Simulation summary

| formula | symmetry | system | functional | result |
|---|---|---|---|---|
| Sr<sub>4</sub>Hf<sub>3</sub>SnO<sub>12</sub> | P-1, no. 2 | - | DFT-r2SCAN | square root of the a-axis mean-square displacement of Sr at 298 K 0.082 Å; rms displacement of Sr along the b axis at 298 K 0.088 Å; 298 K rms displacement ⟨u_c²⟩^(1/2) of strontium atoms 0.084 Å; square root of the a-axis mean-square displacement of Hf at 298 K 0.054 Å; rms displacement of Hf along the b axis at 298 K 0.054 Å; 298 K rms displacement ⟨u_c²⟩^(1/2) of hafnium atoms 0.054 Å |
| Nd2Cu(SO4)2(TeO3)2 | P-1 | at 600 K | DFT-r2SCAN | wavenumber below which vibrational modes carry 50% of the heat current 43 1/cm |